DFT results

## InNi<sub>8</sub>CuSn<sub>2</sub> intermetallic (P3m1)
HSE06 hybrid DFT results
atomic volume: 12.8 Å³ per atom

## chalcopyrite BeSiAs<sub>2</sub> (I-42d), point defect Cr<sub>Be</sub>
r2SCAN with HSE06 band edges results
zero-phonon line for electron capture in charge state +1: 1.17 eV
relaxation energy for electron capture in charge state +1: 0.11 eV
average phonon energy ⟨ħω⟩ for electron trapping at a defect of charge +1: 36 meV
lower limit on the Huang–Rhys factor for electron capture by a center of charge +1: 3.1
classical barrier for nonradiative electron capture in the +1 charge state: 2.55 eV
emission peak energy for radiative electron capture in charge state +1: 1.06 eV

## SrRh4Zn8 (I4/mmm)
r2SCAN meta-GGA results
unscreened Drude plasma energy: 5.09 eV
minimum unscreened ħω_p over polarizations: 3.56 eV
first (lowest) plasmon energy: 12.99 eV
plasmonic figure of merit −ε′/ε″ at 633 nm: 0.31
total solar absorptance of an opaque surface: 38 %
daylight transmittance of a 10 nm film: 36 %

## La<sub>2</sub>ZnAs<sub>4</sub> (lanthanum zinc arsenide) (I-4m2)
r2SCAN meta-GGA results
ε<sub>2</sub> at 0.5 eV excluding the intraband (Drude) term: 21
ε<sub>2</sub> at 0.75 eV excluding the intraband (Drude) term: 23
ε<sub>2</sub> at 1 eV excluding the intraband (Drude) term: 13
ε<sub>2</sub> at 1.25 eV excluding the intraband (Drude) term: 8.0
ε<sub>2</sub> at 1.5 eV excluding the intraband (Drude) term: 6.4
ε<sub>2</sub> at 2 eV excluding the intraband (Drude) term: 7.3

## Pr<sub>5</sub>Sn<sub>3</sub> intermetallic (P6<sub>3</sub>/mcm)
r2SCAN meta-GGA results
remark: 4f moments left out; the magnetic order is undecided
maximum magnetic moment on an individual atom: 0.08 μ_B
saturation magnetisation μ_0M_s: 0.03 T
absolute value of the spin polarization at E<sub>F</sub>: 9 %
min(E<sub>non</sub>-FM) − E<sub>FM</sub>: 0.0 meV per magnetic atom

## InAlN2 (I-42d), holes
r2SCAN + SOC results
S at carrier concentration 1e+18 cm⁻³ and T = 900 K: 830 μV/K
S at carrier concentration 1e+19 cm⁻³ and T = 900 K: 632 μV/K
S at carrier concentration 1e+20 cm⁻³ and T = 900 K: 435 μV/K
S at carrier concentration 1e+21 cm⁻³ and T = 900 K: 248 μV/K

## Ag<sub>3</sub>Zn<sub>6</sub>Ga<sub>2</sub> intermetallic (C2/m)
r2SCAN meta-GGA results
worst-axis ρ<sub>0λ</sub>: 14.8 ×10⁻¹⁶ Ω m²

## KBa<sub>2</sub>Nb<sub>3</sub>O<sub>9</sub> (potassium barium niobium oxide) (P-3m1)
r2SCAN meta-GGA results
product λ⟨ω²⟩ of EPC constant and mean square phonon frequency in r2SCAN, with any SOC correction: 467 meV²
logarithmic moment ω<sub>log</sub> of the Eliashberg spectral function at the r2SCAN level, after any spin-orbit correction: 40.3 meV
B<sub>c</sub>(0 K): 0 mT

## InCdF<sub>3</sub> (indium cadmium fluoride) (Pm-3m)
GGA-PBEsol results
theoretical direct gap E<sub>g</sub>,dir: 3.202 eV

## chalcopyrite copper gallium telluride, point defect Te<sub>i</sub>
r2SCAN+rVV10 with HSE06 band edges results
(+/0) defect level above the top of the valence band: 0.25 eV
(+/0) defect level below the bottom of the conduction band: 1.15 eV

## Tl<sub>4</sub>Ta<sub>2</sub>S<sub>11</sub> (thallium tantalum sulfide) (P-1)
vdW-DF-cx results
E<sub>f</sub>: -0.59 eV per atom

## Ba2CoGe2O7 (P-421m), (110) surface, ending in Ba over 2 O, from the bulk band edges
r2SCAN+U results
surface IP: 3.90 eV

## ZrIrZn<sub>2</sub> intermetallic (Pmmn)
r2SCAN meta-GGA results
per-atom electron population of the occupied Zr(4d) states: 3.5
E<sub>F</sub>-referenced center of mass of the occupied Zr 4d partial DOS: -2.59 eV
per-atom electron population of the occupied Ir(5d) states: 8.2
E<sub>F</sub>-referenced center of mass of the occupied Ir 5d partial DOS: -2.82 eV
per-atom electron population of the occupied Zn(3d) states: 9.9
E<sub>F</sub>-referenced center of mass of the occupied Zn 3d partial DOS: -7.48 eV

## BiCo<sub>2</sub>AsS<sub>2</sub> (P2<sub>1</sub>)
GGA-PBEsol results
Debye characteristic temperature from elastic data: 432.0 K

## Bi<sub>3</sub>GaTe<sub>6</sub> (bismuth gallium telluride) (R-3m)
r2SCAN+rVV10 results
E<sub>f</sub>: -0.22 eV per atom

## KZr<sub>2</sub>Au<sub>3</sub>Ga<sub>3</sub> intermetallic (P-6m2)
r2SCAN meta-GGA results
theoretical E<sub>gap</sub>: 0.00 eV